SrHg₂In₂ [I4/mmm] by PET-OMAD-S (machine-learned potential) => volume of the conventional unit cell 264.8 Å³, number of formula units Z 2
IrCo2Al4 [Cmmm] by PBEsol => volume of the conventional unit cell (14 atoms) 188.1 Å³
Ni3PdPt4Ga4 [Cm] by PBEsol => volume of the conventional unit cell (24 atoms) 326.8 Å³
Li₂KICl₂ [I4̄2m] by PBEsol => volume of the conventional unit cell (24 atoms) 624.3 Å³
ScInAlN₃ [P3m1] by PBE => volume of the conventional unit cell (6 atoms) 66.10 Å³
Na3Cd2In9 [Immm] by r²SCAN+rVV10 => volume of the conventional unit cell 715.1 Å³, number of formula units Z 2
NbMnRu₂ [Fm3̄m] by r²SCAN => volume of the conventional unit cell 236.6 Å³, number of formula units Z 4
TaPtAl [Imma] by HSE06 => volume of the conventional unit cell (12 atoms) 185.4 Å³
Li₅O(O₂)F [P3m1] by r²SCANh => volume of the conventional unit cell 78.57 Å³, number of formula units Z 1
ScZr2Rh4Zn [R-3m] by r²SCAN => volume of the conventional unit cell (hexagonal axes) 390.5 Å³, number of atoms in the cell 24
Cs₄Ge₉ [I4mm] by r²SCAN => volume of the conventional unit cell (26 atoms) 961.5 Å³, volume per atom 36.98 Å³
LiAlTi₂O₆ [Pmm2] by SevenNet-0 (machine-learned potential) => volume of the conventional unit cell 134.4 Å³, number of atoms in the cell 10
PdIr₃SiGe₃ [Pm] by PBE => volume of the conventional unit cell 126.7 Å³, number of atoms in the cell 8
Y₄SnC₂Bi [P6̄m2] by r²SCAN => volume of the conventional unit cell 181.2 Å³, number of formula units Z 1
WV₂Ru₅ [Fmm2] by HSE06 => volume of the conventional unit cell 436.4 Å³, number of formula units Z 4
HfIrGa [P6̄2m] by r²SCAN => volume of the conventional unit cell (Z = 3) 149.8 Å³